Crystal & Symmetry & Functional & Result \\
\hline
tetragonal Nb1 O16 Rh3 Sr8 & I$\bar{4}$2m & DFT (r2SCAN) & convex hull distance ΔE$_{hull}$ 2 meV per atom; crystal binding energy relative to isolated atoms 5.45 eV atom⁻¹; Fermi-level density of states 0.23 per eV per atom; bare electronic specific heat coefficient γ 14.8 mJ/(mol K²); ρ 5.80 g/cm3 \\
monoclinic K2 Mn1 Se6 U2 & C2/m & r2SCAN+rVV10 & convex hull distance ΔE$_{hull}$ 31 meV per atom; crystal binding energy relative to isolated atoms 4.48 eV atom⁻¹; Fermi-level density of states 0.23 per eV per atom; bare electronic specific heat coefficient γ 6.1 mJ/(mol K²); ρ 5.42 g/cm3; ΔE$_f$ with SOC -1.440 eV atom⁻¹ \\